DFT results

Within r2SCAN, intermetallic AuAg (11-20) [P-6m2] (5.7 Å thick) is found to have a work function of 4.53 eV.
AgPS2 [R-3] was studied in r2SCAN, where its electric field gradient (EFG) Vzz at silver nuclei equals -3.09 ×10²¹ V/m², its ηQ(Ag) equals 0.50, its electric field gradient (EFG) Vzz at phosphorus nuclei equals -10.4 ×10²¹ V/m² and its ηQ(P) equals 0.21.
intermetallic TaRhPt [P6_3/mmc] was studied in PBEsol, where its formation energy from the elements equals -0.56 eV/atom.
Within r2SCAN, intermetallic Sc5HfRh4 [P4/mmm] is found to have a plasma energy of 3.57 eV, a r.m.s. Fermi speed of 4.01 ×10⁵ m/s, a ρλ of 17.3 ×10⁻¹⁶ Ω m², a smallest intraband plasma frequency of 2.77 eV, a max. plasma freq. of 3.91 eV and a resistivity–mean free path product along the best axis of 15.2 ×10⁻¹⁶ Ω m².
RbBe2(BO3)F2 [R32] was studied in r2SCAN, where its closest B–O contact distance equals 1.37 Å, its closest Be–F contact distance equals 1.53 Å and its closest Rb–F contact distance equals 2.83 Å.
H vacancy in NaBaPdH3 [P63/mmc] was studied in r2SCAN with HSE06 band edges, where its (+/0) CTL above the VBM equals 1.32 eV, its (+/0) CTL below the CBM equals 1.02 eV, its (0/−) CTL above the VBM equals 1.86 eV and its (0/−) CTL below the CBM equals 0.48 eV.
Within DD-RSH-CAM, a W_{Sb} center in trirutile zinc antimonate (remark: further charges may be stable) is found to have a (+/0) CTL above the VBM of 3.45 eV.
Ra2NiWO6 [Fm-3m] was studied in r2SCAN+U, where its closest W–O contact distance equals 1.94 Å, its closest Ni–O contact distance equals 2.17 Å and its closest Ra–O contact distance equals 2.91 Å.
Within r2SCAN+U, AsFeO6V [P4_2nm] is found to have a shear modulus of elasticity of 126 GPa, a modulus of elasticity in tension of 322 GPa, a negative ratio of transverse to axial strain of 0.28, a density of 5.26 g/cm^3, an incompressibility K of 237 GPa and a universal elastic anisotropy index of 0.91.
Within HSE06, SrRuZnH6 (strontium ruthenium zinc hydride) [R3m] (with the lattice vectors of SrRuCdH6) is found to have a theoretical band gap Eg of 3.61 eV.
N on O's site in AgBi3O2(PO4)2 [P1] (site 1a at 0.21 0.51 0.73) was studied in HSE06 (remark: further charges may be stable), where its (0/−) CTL above the VBM equals 0.64 eV and its (0/−) CTL below the CBM equals 3.08 eV.
Within r2SCAN with HSE06 band edges, a F_{O} center in AgIrO8S2 [C2/m] (Wyckoff 4i, x = 0.29, y = 0, z = 0.89, growth conditions giving the defect its lowest formation energy) is found to have a formation energy at the VBM for charge state +1 of 0.34 eV and a formation energy at the VBM for charge state -1 of 3.24 eV.